Computed values

Al2 K2 S3 Se1 (P1) | PBEsol | average electronic part of the relative permittivity: 3.292 | n_avg (long-wavelength limit, mean over directions): 1.814
At1 Ba8 P5 (I-4) | r2SCAN+rVV10 | Ba–P nearest-neighbor distance: 3.16 angstrom | Ba–At nearest-neighbor distance: 3.53 angstrom
Mn2 O6 Sb1 V1 (P2_1/c) | HSE06 | calculated minimum direct band gap: 3.18 eV | calculated energy gap including spin-orbit interaction: 3.13 eV
TiIr2 (Pnma) | r2SCAN | D(E) averaged from about 0.4 eV below to about 0.4 eV above EF: 0.572 states/eV per atom
RaRhF6 (R-3m), (11-20) surface, 7.6 Å film | r2SCAN (remark: doubtful: the reference from which the result counts may be unsound) | surface energy γ: 0.20 J m⁻²
Bi1 O2 S1 Y1 (P2_1/m) | r2SCAN | effective mass of holes at 18° to the ab-plane normal: 0.32 m0 | mh at 18° to [100]: 1.2 m0 | effective hole mass parallel to b: 2.2 m0
As3 B1 In2 (P3m1), Fe atom occupying an In lattice site (Fe_In) (site 4 of 4), substitution level 1/16 | PBEsol+SOC (remark: doubtful: the moment doesn't fit the electron count, so bands are partly filled on this k-mesh) | net magnetic moment of the simulation cell (spin only): 3.217 μB | largest atomic spin magnetic moment: 2.591 μB | max. abs. orbital moment on a single atom: 0.087 μB
molybdenite (molybdenum disulfide) (P6_3/mmc), Y atom occupying a Mo lattice site (Y_Mo) | r2SCAN+rVV10 with HSE06 band edges (remark: further charges may be stable) | zero-phonon line energy E_ZPL for capture of an electron by the defect with charge 0: 1.32 eV | reorganization energy for electron capture by the q = 0 defect: 0.02 eV | free-to-bound emission peak (radiative electron capture, initial q = 0): 1.30 eV | emission FWHM at 300 K for electron capture in charge state 0: 0.07 eV
Y3Fe7Ni2 (R-3m) | r2SCAN with spin–orbit coupling | orbital moment μL of Ni for spins parallel to the c axis: 0.039 μB | local orbital moment on Ni for spin quantisation along the a axis: 0.056 μB
La2Mg4CoCu (Amm2), (001) surface, ending in 2 Mg over Cu | r2SCAN | electron work function: 3.03 eV
Bi2 I1 O4 Yb1 (P4/mmm), for T = 600 K | r2SCAN | upper cut-off frequency enclosing 50% of the integrated spectral thermal conductivity κ(ω) for 100 nm grains: 72 cm⁻¹ | upper cut-off frequency enclosing 90% of the integrated spectral thermal conductivity κ(ω) for 100 nm grains: 319 cm⁻¹
Ca2 Ge4 Ir1 Rh3 (P-4m2) | r2SCAN | unscreened intraband plasma energy: 4.17 eV | minimum Drude plasma frequency over polarization directions: 3.67 eV | lowest volume plasmon energy Ep: 14.76 eV | percentage of solar radiation absorbed by an opaque slab: 48 % | T_lum (film thickness 10 nm): 32 % | energy width ΔE of the hyperbolic window: 0.00 eV
F5 Sr1 Y1 (P4/mmm) | r2SCAN | effective hole mass parallel to the ab plane: 18 m0 | mh* (∥ c): 4.2 m0
Ga1 Sc6 Zn5 (Cmmm) | r2SCAN | average QTAIM atomic volume of Sc: 12.3 Å^3 | average QTAIM atomic volume of Zn: 24.2 Å^3 | average QTAIM atomic volume of Ga: 27.1 Å^3
Ca1 Cd1 Rb2 Sb2 (Ibam) | r2SCAN+rVV10 | conduction-band density-of-states effective mass: 1.5 m0 | conduction-band effective DOS at 300 K: 4.8e+19 cm⁻³ | energy of the next conduction band above the lowest one: 0.10 eV | hole effective mass: 1.7 m0 | hole density-of-states effective mass: 3.5 m0 | valence band effective density of states Nv at 300 K: 1.6e+20 cm⁻³
Co3 Mn2 Ni3 Pt4 (P2/m) | PBEsol | formation energy: -0.04 eV/atom